Calculated properties

[r2SCAN] lacroixite (NaAlPO4F): F 2p orbital occupancy per atom = 5.7, band center ε_2p − E_VBM of occupied F states = -4.91 eV
[r²SCAN+rVV10] HgK3Rb3Br8 [R-3m]: Br 4p orbital occupancy per atom = 5.7, band center ε_4p − E_VBM of occupied Br states = -0.92 eV
[HSE06] Pd2Ca2Si [C2/c]: calculated energy band gap = 0.00 eV
[PBEsol+SOC] CaRhSn2 [Cmcm]: Tc assuming an effective Coulomb repulsion μ* of 0.10 = 0.00 K, Tc assuming an effective Coulomb repulsion μ* of 0.16 = 0.00 K
[r2SCAN] Ba3Au [Pnma]: electronic DOS at the Fermi energy = 0.87 per eV per atom
[r²SCAN+U] Cu2PbCaF8 [I-4]: formation energy relative to the convex hull = 77 meV/atom, density ρ = 5.27 g/cm³, formation energy with SOC = -2.554 eV per atom
[r2SCAN] FeLa4OS6 [Cm]: hole effective mass along the b axis = 8.1 m_e, hole effective mass at 17° from [101] = 17 m_e, hole effective mass at 27° from [10−1] = 44 m_e
[r2SCAN] IrMgGe [P-62m]: density of states at the Fermi level with spin-orbit coupling = 0.28 per eV per atom
[r2SCAN] columbite titanium(IV) oxide: C11 = 344 GPa, C12 = 174 GPa, C13 = 183 GPa, C22 = 321 GPa, C23 = 147 GPa, C33 = 393 GPa
[LDA] AuNb2Ta [Cmmm]: magnetization M = 0.00 μB per atom
[r²SCAN with HSE06 band edges] TiCr2 on α-Ga2O3(0001) (remark: this method failed its lab check): n-type SBH = 0.21 eV, p-type SBH = 4.42 eV
[HSE06] RuK3O4F [I4/mcm]: largest unsigned sphere-projected magnetic moment among ruthenium sites = 0.83 μ_B, largest unsigned sphere-projected magnetic moment among oxygen sites = 0.18 μ_B
[HSE06] Bi4(O2)F10 [P-1]: calculated minimum direct band gap = 4.51 eV
[r²SCAN+rVV10] BaCuScTe2S [Cmcm]: calculated energy band gap = 0.51 eV
[HSE06] Zr3TeCl7 [P3m1]: calculated energy band gap = 1.17 eV
[r²SCAN+SOC] KNbS2 [P63/mmc], holes (remark: The undoped crystal's own electrons and holes change the coefficient by 10 μV/K or more up to 10¹⁸ per cm³ at 900 K, and the second set's often at heavier doping and lower temperature too. Those values hang on the gap, and on giving electrons and holes the same relaxation time. r2SCAN usually makes a gap too narrow. HSE06 gives these bands a gap of 1.29 eV): S (300 K, doping 1e+18 cm⁻³) = 413 μV/K, S (300 K, doping 1e+19 cm⁻³) = 221 μV/K, S (300 K, doping 1e+21 cm⁻³) = 48 μV/K
[HSE06] Nb3SBr7 [P3m1], hydrogen interstitial: (+1/0) donor level above the valence band = 0.73 eV, (+1/0) donor level below the conduction band = 0.88 eV, (0/−1) acceptor level above the valence band = 1.37 eV, (0/−1) acceptor level below the conduction band = 0.24 eV
[HISS] SnSi4O9 [C2]: elastic Debye temperature θD = 644.6 K
[HSE06] Ag2ScSi2 [I4/mmm]: minimum optical phonon frequency ω_min at the Γ point (imaginary modes negative) = 78.80 cm⁻¹
[r2SCAN] AlFeMnCr [R3m]: mean local plus induced spin moment per Cr atom = 2.06 μ_B, mean local plus induced spin moment per Mn atom = 3.02 μ_B, mean local plus induced spin moment per Fe atom = 2.34 μ_B
[HSE06 with spin-orbit coupling where it matters, at 300 K] Y2Cr2O7 [I41/a] (remark: without spin-orbit coupling): hole density-of-states effective mass (HSE06) = 7.77 m_e
[r2SCAN] Al3ZnY4 [Imm2]: resistivity–mean free path product along the worst axis = 65.6 ×10⁻¹⁶ Ω m², spin polarization P of the electric current = 12 %
[r²SCAN+rVV10] NpBi (neptunium monobismuthide) [Fm-3m]: PDOS(EF) of neptunium 6d orbitals per eV per atom of Np = 0.15, PDOS(EF) of neptunium 5f orbitals per eV per atom of Np = 0.13, PDOS(EF) of bismuth 6s orbitals per eV per atom of Bi = 0.001, PDOS(EF) of bismuth 6p orbitals per eV per atom of Bi = 0.055
[r2SCAN] SnNb4SiC2 [P-6m2], 119Sn Mössbauer effect: chemical isomer shift of tin relative to SnO2 or CaSnO3 = 1.97 mm/s, ΔEQ(Sn) = 2.09 mm/s, tin electric field gradient (Vzz) = -25.2 ×10²¹ V/m², Sn-site field-gradient asymmetry parameter = 0.00